{"formula": "Ag₂SnTe₃", "sg": "Cmc2₁, orthorhombic", "xc": "r²SCAN+rVV10", "mean phonon frequency [1/cm]": 99, "equivalent Debye temperature for the first phonon frequency moment [K]": 190, "width of the widest forbidden frequency range between phonon bands [1/cm]": 15, "ZPE [meV atom⁻¹]": 18.4, "c_V(298 K) [kJ/(kg K)]": 0.204}
{"formula": "Y₂Ni₂In", "sg": "Cmmm, orthorhombic", "xc": "r2SCAN", "bare plasma frequency ω_pl [eV]": 4.33, "rms electron group velocity at E_F [×10⁵ m/s]": 5.34, "bulk resistivity × electron mean free path [×10⁻¹⁶ Ω m²]": 14.6, "ω_p,min [eV]": 2.67, "maximum plasma energy ħω_p [eV]": 5.10, "product of resistivity and electron mean free path along the most favourable axis [×10⁻¹⁶ Ω m²]": 10.4}
{"formula": "molybdenum(III) oxide (Mo₂O₃)", "sg": "P2₁/m, monoclinic", "xc": "r²SCAN+DMFT at 600 K, paramagnetic", "DMFT mass enhancement 1/Z": 1.14, "DMFT Sommerfeld coefficient C_el/T per formula unit [mJ/(mol K²)]": 1.6, "largest single-axis instantaneous local moment from dynamical mean-field theory [Bohr magnetons]": 1.59, "largest screened local moment along one axis from paramagnetic DMFT [Bohr magnetons]": 0.09, "DMFT spectral gap in the paramagnetic state [eV]": 0.0}
{"formula": "Ti6AuSn", "sg": "Pm-3", "xc": "r2SCAN", "nearest-neighbour Ti–Ti distance [angstrom]": 2.51, "closest Ti–Au contact distance [angstrom]": 2.87, "closest Ti–Sn contact distance [angstrom]": 2.90}
{"formula": "In4NSb3", "sg": "R3m", "case": "at 1.5 GPa", "xc": "PBEsol", "volume per atom [A^3/atom]": 28.6}
{"formula": "Fe₂CoGe", "sg": "P4/mmm, tetragonal", "case": "(100) in-plane biaxial strain of -0.5%", "xc": "PBEsol", "min. optical phonon freq. at Γ (imag. as negative) [1/cm]": 156.0}
{"formula": "La₃NiRh₆Pt₂", "sg": "R3̄m, rhombohedral", "xc": "r2SCAN", "imaginary dielectric function ε_2 (interband only) at 0.5 eV": 66, "imaginary dielectric function ε_2 (interband only) at 0.75 eV": 67, "imaginary dielectric function ε_2 (interband only) at 1 eV": 55, "imaginary dielectric function ε_2 (interband only) at 1.25 eV": 50, "imaginary dielectric function ε_2 (interband only) at 1.5 eV": 43, "imaginary dielectric function ε_2 (interband only) at 2 eV": 25}
{"formula": "Y5RuAg2", "sg": "Pbam", "xc": "r2SCAN", "main component V_zz of the EFG tensor at Ru [×10²¹ V/m²]": 14.4, "η_Q(Ru)": 0.97, "size of the Ru NMR quadrupolar coupling C_Q [MHz]": 160, "highest Ru NQR frequency [MHz]": 42.5, "main component V_zz of the EFG tensor at Ag [×10²¹ V/m²]": -8.40, "η_Q(Ag)": 0.82}